Simulation summary

Within SOGGA, ZnPdCu2 (P4/mmm) (remark: doubtful: the cell and its end members may not have kept one structure) is found to have an energy of mixing ΔE$_{mix}$ (reference states: PdCu and ZnCu, both in space group Pm$\bar{3}$m) of -164.3 meV/atom.